First-principles data

## BiCaRb in Pnma
r²SCAN results
unit cell volume: 478.9 Å³
number of formula units Z: 4
volume per atom: 39.91 Å³

## LiSnSe2 in P-3m1
r²SCAN+rVV10 results
volume of the conventional unit cell (4 atoms): 88.48 Å³
volume per atom: 22.12 Å³

## MgPd2Sn in P4/mmm
r²SCAN results
volume of the unit cell: 67.12 Å³
number of formula units Z: 1

## Al$_2$Ni in Pnma
EAM (force field) results
unit-cell volume: 155.7 Å³
number of formula units Z: 4
volume per atom: 12.97 Å³

## HgSe$_4$Tl$_2$ in Cmc2$_1$
r²SCAN+rVV10 results
cell volume V (28 atoms): 824.0 Å³

## SrHfO3 in R3m
PBEsol results
cell volume (hexagonal axes): 206.3 Å³
number of atoms in the cell: 15

## Ca$_2$O$_6$ScW in C2/m
LDA results
unit cell volume (20 atoms): 234.3 Å³

## Al$_4$FeMn$_4$Ni$_4$Ru$_3$ in P$\bar{4}$3m
PBEsol results
unit cell volume (Z = 1): 194.2 Å³
volume per atom: 12.14 Å³

## Al$_4$As$_3$P in Amm2
PBEsol results
unit cell volume (16 atoms): 356.5 Å³
volume per atom: 22.28 Å³

## CaF$_{27}$Lu$_6$Rb$_7$ in Immm
r²SCAN results
conventional cell volume: 1623 Å³
number of formula units Z: 2

## SrCuZnGaS4 in Cc
r²SCAN results
volume of the unit cell (Z = 4): 682.2 Å³
volume per atom: 21.32 Å³

## RbPbIClBr in Pmmm
PBEsol results
conventional cell volume: 207.1 Å³
number of formula units Z: 1